First-principles data

Zr3Ti5Co2Ag6 (space group I4mm)
functional: r2SCAN meta-GGA
unit cell volume: 555.7 Å³
number of formula units Z: 2

LaC2 (space group Fmmm)
functional: r2SCAN meta-GGA
unit cell volume: 205.6 Å³
number of atoms in the cell: 12

Mo5N8 (space group Cmcm)
functional: GGA-PBEsol
unit cell volume (52 atoms): 667.2 Å³

As1 Bi1 La2 (space group P4/mmm)
functional: DFT-LDA
unit cell volume (Z = 1): 124.8 Å³

Cu1 Ge2 Zr1 (space group P4/nmm)
functional: optB88-vdW
unit cell volume: 134.4 Å³
number of formula units Z: 2

As1 Mg4 P2 Rb1 (space group P4/mmm)
functional: GGA-PBEsol
unit cell volume (8 atoms): 197.0 Å³

Co2 Ni3 Pt1 Si6 (space group Pm)
functional: r2SCAN meta-GGA
unit cell volume: 141.2 Å³
number of atoms in the cell: 12

Be2 Hg1 Se3 (space group Cc)
functional: HSE06 hybrid DFT
unit cell volume: 490.0 Å³
number of atoms in the cell: 24

pyrochlore erbium ruthenate
functional: r2SCAN meta-GGA
unit cell volume (Z = 8): 1024 Å³

Br2 Cl1 Cs1 Pb1 (space group P4/mmm)
functional: SevenNet-l3i5 (machine-learned potential)
unit cell volume (Z = 1): 207.5 Å³

Ga2 Sr1 Y1 Zn2 (space group P$\bar{3}$m1)
functional: TM
remark: doubtful: the cell isn't fully relaxed
unit cell volume (6 atoms): 129.7 Å³

Au1 Bi1 Pd2 (space group Fm$\bar{3}$m)
functional: GGA-PBEsol
unit cell volume: 283.5 Å³
number of formula units Z: 4
volume per atom: 17.72 Å³